At the hybrid DFT (HSE06) level, Na$_{2}$Y$_{2}$HfS$_{6}$ in C2/m, monoclinic shows a calculated minimum direct energy gap of 3.30 eV, a bandgap calculated with spin–orbit coupling (SOC) of 2.90 eV and a calculated lowest direct bandgap including spin-orbit interaction of 3.29 eV.
According to hybrid DFT (HSE06), Mg$_{3}$ZnO$_{4}$ in Pmm2, orthorhombic has a calculated lowest direct bandgap of 4.554 eV.
According to GW (G₀W₀@PBEsol), InAlSb$_{2}$ in P3m1, trigonal has a calculated bandgap energy of 0.92 eV.
At the r2SCAN+rVV10 level, a K$_{6}$CoSe$_{4}$(11$\bar{2}$0) slab in P6$_{3}$mc, hexagonal (terminated by K over KSe) shows a specific surface energy of 0.38 J m-2.
According to r2SCAN+rVV10, Ag(NO$_{3}$)$_{2}$ in C2/c, monoclinic has an electron effective mass along [010] of 1.1 m_0, an electron effective mass in a direction tilted 8 degrees from the c axis of 1.4 m_0 and an electron mass in a direction 8° away from the perpendicular to the b–c plane of 7.2 m_0.
According to DFT (r2SCAN), PaIr3 in Pm-3m has a density of electronic states at ε$_{F}$ of 0.42 per eV per atom.
According to hybrid DFT (HSE06), interstitial H at the Ti$_{3}$SiC$_{2}$(0001)/4H-SiC(0001) interface (3.05×10¹⁴ per cm²) (remark: a nearly equal site gives another shift; the reference site may not be converged; an idealized interface; the same calculation in r2SCAN failed its lab check on Si and Ge) has an interface segregation energy with respect to a bulk-like site in Ti$_{3}$SiC$_{2}$ of -0.08 eV.
At the DFT (r2SCAN) level, SrMgCu in Immm shows an interband imaginary permittivity ε″ at 3 eV of 4.7 and an interband imaginary permittivity ε″ at 5 eV of 2.5.
At the DFT (r2SCAN) level, Fr$_{2}$CrS$_{2}$ in Ibam, orthorhombic shows a magnetic ordering temperature in the mean-field approximation of 662 K, a Curie–Weiss temperature of -720 K, a magnon bandwidth of 85 meV and a highest magnon speed of 42 km/s.
At the DFT (r2SCAN) level, W$_{7}$Cr$_{6}$ in R$\bar{3}$m, rhombohedral shows a bulk elastic modulus of 301 GPa.
According to r2SCAN+U, VHP2O7 in P21 has an oxygen 2p occupation number per atom of 5.0 and an oxygen 2p band centre (filled states only, valence band top at zero) of -4.93 eV.
At the r2SCAN+rVV10 level, glassy SiCN:H (33 at.% Si, 11 at.% C, 28 at.% N and 28 at.% H, ρ = 2.725 g/cm³) (remark: a learned potential made the glass) shows a harmonic specific heat at 100 K of 0.184 J/g·K, a harmonic specific heat at 150 K of 0.350 J/g·K, a harmonic specific heat at 200 K of 0.510 J/g·K, a harmonic specific heat at 250 K of 0.660 J/g·K, a harmonic specific heat at 300 K of 0.791 J/g·K and a harmonic specific heat at 400 K of 0.998 J/g·K.